Calculated properties

crystal & symmetry & method & result \\
\hline
Ti18Mn3BaO38 & P-1 & r2SCAN+U & elastic modulus c45 -5.0 GPa; elastic modulus c46 -3.4 GPa; elastic modulus c56 -8.8 GPa \\
Ni2CaGeP & I4mm & DFT-r2SCAN & elastic modulus c11 211 GPa; elastic modulus c12 46.3 GPa; elastic modulus c13 72.7 GPa; elastic modulus c33 166 GPa; elastic modulus c44 71.0 GPa; elastic modulus c66 39.9 GPa \\